Compound & Space group & Case & Method & Remark & Result \\
\hline
rhombohedral LaSc$_{2}$ & R-3m & - & DFT (r2SCAN) & - & second-order elastic constant C$_{11}$ 75.9 GPa; second-order elastic constant C$_{12}$ 32.0 GPa; second-order elastic constant C$_{13}$ 16.7 GPa; second-order elastic constant C$_{33}$ 74.5 GPa; second-order elastic constant C$_{44}$ 31.2 GPa; second-order elastic constant C$_{14}$ 7.0 GPa \\
tetragonal Hf$_{4}$FeIr$_{3}$ & I4/mmm & - & DFT (r2SCAN) & - & volume per atom 17.1 Å^3/atom \\
ZrReS$_{4}$ & - & 2D sheet & DFT (r2SCAN) & - & average nearest-neighbor distance 2.426 Å; thickness t measured between outermost atomic centres 3.185 Å; cell parameter along the b axis 5.842 Å; average of the 6 shortest interatomic distances from the Zr site 2.545 Å \\
orthorhombic UIrGe & Pnma & - & DFT (r2SCAN) & - & magnetic moment per atom 0.00 Bohr magnetons per atom \\
PbSnSe$_{2}$ & - & Pb$_{\mathrm{Se}}^{0}$ center (next to 3 Pb) in a sheet, supercell of 36 atoms & rVV10 & doubtful & total spin magnetic moment of the cell 0.283 μ_B; maximum site-projected spin moment 0.017 μ_B \\
hexagonal Cs$_{3}$Zr$_{2}$I$_{9}$ & P6$_{3}$/mmc & - & r²SCAN+rVV10 & - & band gap pressure coefficient -78.1 meV/GPa; calculated dE_g/d ln V 1.10 eV; calculated slope of the minimum direct gap vs. ln(V/V$_{0}$) 0.40 eV; K 14.1 GPa \\
tetragonal CaFe$_{4}$Sn$_{6}$ & I-42m & 119Sn Mössbauer spectrum & DFT (r2SCAN) & - & mean isomer shift δ with respect to CaSnO$_{3}$ or SnO$_{2}$ 2.11 mm/s \\
beta-barium hexafluorozirconate & - & positive charge carriers (holes) & HSE06 + SOC & - & Seebeck coefficient S at T = 900 K and doping concentration 1e+18 cm⁻³ 848 μV K⁻¹; Seebeck coefficient S at T = 900 K and doping concentration 1e+19 cm⁻³ 650 μV K⁻¹; Seebeck coefficient S at T = 900 K and doping concentration 1e+20 cm⁻³ 452 μV K⁻¹; Seebeck coefficient S at T = 900 K and doping concentration 1e+21 cm⁻³ 257 μV K⁻¹ \\